First-principles data

Calculations on Mn(SO4)(OH)·2H2O [P21/c] with r2SCAN+U+rVV10 yield an effective density of valence states at 300 K of 4.8e+20 per cm³, a distance to the next valence band of its spin of 0.00 eV and a distance to the valence top of the other spin of 0.87 eV.

With r2SCAN+U, we obtain for BaIn2UBr8 [P2/m] an effective density of valence states at 300 K of 6.1e+19 per cm³, a distance to the next valence band of its spin of 0.18 eV and a distance to the valence top of the other spin of 0.05 eV.

With r2SCAN+rVV10, we obtain for UHSBr [R3m] an effective density of valence states at 300 K of 9.1e+20 per cm³, a distance to the next valence band of its spin of 0.00 eV and a distance to the valence top of the other spin of 1.47 eV.

With r2SCAN+U, we obtain for Mn13Al4Sb2Si2O28 [C2/m] an effective density of valence states at 300 K of 9.2e+20 per cm³, a distance to the next valence band of its spin of 0.00 eV and a distance to the valence top of the other spin of 0.01 eV.

Calculations on (NH4)2NaCrF6 [Fm-3m] with r2SCAN+U yield an effective density of valence states at 300 K of 3.4e+21 per cm³, a distance to the next valence band of its spin of 0.00 eV and a distance to the valence top of the other spin of 2.23 eV.

With r2SCAN meta-GGA, we obtain for SrPuN2 [R-3m] an effective density of valence states at 300 K of 6.4e+19 per cm³, a distance to the next valence band of its spin of 0.48 eV and a distance to the valence top of the other spin of 1.14 eV.

With r2SCAN+U, we obtain for YNi2SbO6 [R3] an effective density of valence states at 300 K of 1.3e+21 per cm³, a distance to the next valence band of its spin of 0.00 eV and a distance to the valence top of the other spin of 0.09 eV.

Calculations on RbK2GdTa2O8 [P-3m1] with r2SCAN meta-GGA yield an effective density of valence states at 300 K of 1.2e+21 per cm³, a distance to the next valence band of its spin of 0.00 eV and a distance to the valence top of the other spin of 0.00 eV.

With r2SCAN+rVV10, we obtain for Ra2AmS6 [P42/nmc] an effective density of valence states at 300 K of 1e+20 per cm³, a distance to the next valence band of its spin of 0.00 eV and a distance to the valence top of the other spin of 0.16 eV.

Calculations on AgAlCr4Se8 [F-43m] with r2SCAN meta-GGA yield an effective density of valence states at 300 K of 1.4e+20 per cm³, a distance to the next valence band of its spin of 0.00 eV and a distance to the valence top of the other spin of 0.03 eV.

Calculations on KCaCrBr6 [P-31c] with r2SCAN+U+rVV10 yield an effective density of valence states at 300 K of 8.7e+20 per cm³, a distance to the next valence band of its spin of 0.00 eV and a distance to the valence top of the other spin of 0.07 eV.

Calculations on Eu2Te4O11 [C2/c] with r2SCAN meta-GGA yield an effective density of valence states at 300 K of 8.8e+19 per cm³, a distance to the next valence band of its spin of 0.00 eV and a distance to the valence top of the other spin of 0.09 eV.

With r2SCAN meta-GGA, we obtain for CsBaNpO4 [I4mm] an effective density of valence states at 300 K of 1.3e+20 per cm³, a distance to the next valence band of its spin of 0.65 eV and a distance to the valence top of the other spin of 2.01 eV.

Calculations on MgMn3(P2O7)2 [P2_1/c] with r2SCAN+U yield an effective density of valence states at 300 K of 2.2e+21 per cm³, a distance to the next valence band of its spin of 0.00 eV and a distance to the valence top of the other spin of 0.29 eV.

Calculations on ordered Mg0.5Hg0.5F3 [R-3] with r2SCAN meta-GGA yield an effective density of valence states at 300 K of 1.4e+21 per cm³, a distance to the next valence band of its spin of 0.00 eV and a distance to the valence top of the other spin of 0.39 eV.

Calculations on MgNiMn3O8 [R-3m] with r2SCAN+U yield an effective density of valence states at 300 K of 2e+20 per cm³, a distance to the next valence band of its spin of 0.44 eV and a distance to the valence top of the other spin of 0.29 eV.